Simulation summary

## CoPdPr [Cmcm]
DFT (PBE) results
volume of the unit cell: 247.3 Å³
number of atoms in the cell: 12
volume per atom: 20.61 Å³

## zirconium digermanide [P6/mmm]
OFR2 results
volume of the unit cell: 55.98 Å³
number of formula units Z: 1
volume per atom: 18.66 Å³

## CoNiSi4 [R-3m]
r2SCAN meta-GGA results
volume of the unit cell (hexagonal axes): 227.7 Å³
number of atoms in the cell: 18

## NaAg2Mg2Ga3S8 [P2]
r2SCAN meta-GGA results
volume of the unit cell: 356.0 Å³
number of atoms in the cell: 16

## BCaNNi [P4/nmm]
r2SCAN meta-GGA results
volume of the unit cell (Z = 2): 93.23 Å³

## Tm2ZnS4 [Pnma]
PBE0 results
volume of the unit cell (28 atoms): 648.5 Å³

## spinel tritin tetranitride
DFT (PBEsol) results
volume of the unit cell: 739.3 Å³
number of atoms in the cell: 56

## Zn2SnGeO6 [R3]
rigid-ion Morse (force field) results
volume of the unit cell (hexagonal axes, 30 atoms): 313.5 Å³

## AlIn2MnS6 [C2/c]
r2SCAN meta-GGA results
volume of the unit cell (40 atoms): 848.4 Å³

## Ga2S3Te2 [C2/m]
rev-vdW-DF2 results
volume of the unit cell: 358.8 Å³
number of formula units Z: 2
volume per atom: 25.63 Å³

## As5GeY6 [C2/m]
r2SCAN meta-GGA results
volume of the unit cell: 595.0 Å³
number of formula units Z: 2

## Al3Ge5Si2As2 [Pmm2]
r2SCAN meta-GGA results
volume of the unit cell: 269.8 Å³
number of atoms in the cell: 12
volume per atom: 22.48 Å³